Calculated properties

Formula & Space group & Method & Remark & Formation energy [eV/atom] \\
\hline
Ta₄C₃P & R3̄m & HSE06 hybrid DFT & - & -0.70 \\
Ga₂Zn₂SrBa₂ & R3̄m & r2SCAN+rVV10 & - & -0.36 \\
Zr₂KF₈ & C2/m & r2SCAN meta-GGA & - & -3.80 \\
CuLuPbSe₂S & Cmcm & r2SCAN meta-GGA & - & -1.19 \\
Cu3MoAs2 & P-4m2 & DFT-LDA & - & 0.00 \\
BiHgBa & P6₃/mmc & MACE-MPA-0 (machine-learned potential) & - & -0.61 \\
Ga₃Zn₄Ca & P4/mmm & r2SCAN meta-GGA & - & -0.25 \\
Tl₂Pd & I4/mcm & r2SCAN meta-GGA & - & -0.17 \\
LaYO₃ & R32 & r2SCAN meta-GGA & - & -3.72 \\
In₂Ba & P6₃/mmc & r2SCAN meta-GGA & - & -0.64 \\
Ti2TaMo3 & Cmmm & vdW-DF-C09 & - & -0.10 \\
BaB5O7F3 & Cmc21 & r2SCAN meta-GGA & - & -2.94 \\
Cd2GaBiO6 & R3 & PBEsol+D3(BJ) & - & -1.26 \\
ZnMgSi₂As₄ & Pc & r2SCAN meta-GGA & - & -0.34 \\
CuLaBaSeS₂ & Cmcm & r2SCAN+rVV10 & - & -1.94 \\
ThSe2Cl2 & C2/m & r2SCAN+D3(BJ) & - & -1.90 \\
LaRh2Ga2 & P4/nmm & DFT-LDA & doubtful: it includes the strain energy of another functional's geometry & -0.80 \\
Au2Cu2O3 & I41/amd & DFT (PBEsol) & doubtful & -0.30 \\
Ga₂In₅As₃Sb₄ & R3m & AM05 & - & -0.14 \\
MoScF₆ & Fm3̄m & r2SCAN meta-GGA & - & -3.42 \\
MnPbNa₂P₂O₈ & P3̄m1 & r2SCAN meta-GGA & - & -2.33 \\
SrPtNi4 & P-6m2 & DFT-LDA & doubtful: it includes the strain energy of another functional's geometry & -0.11 \\
Mo₃WTa₄ & Pmmm & r2SCAN meta-GGA & - & -0.17 \\
PtSbSe & Pmn21 & DFT (PBEsol) & - & -0.42 \\
Rh₃V & P6₃/mmc & r2SCAN meta-GGA & - & -0.42 \\
GaAg₂LaS₄ & I4̄ & DFT (PBEsol) & - & -0.85 \\
LaMnBiO6 & P312 & r2SCAN+rVV10 & not the ground state & -2.18 \\
Sn₂Pt₃Pd₂ & C2/m & r2SCAN meta-GGA & - & -0.41 \\
LiGe₂N₃ & Cmc2₁ & r2SCAN meta-GGA & - & -0.43 \\
MoP & P6₃/mmc & MACE-MPA-0 (machine-learned potential) & - & -0.63 \\
YGaTeO6 & P-31c & r2SCAN meta-GGA & - & -2.25 \\
AgCu₅Co₄La₂ & Cmmm & r2SCAN meta-GGA & - & -0.04 \\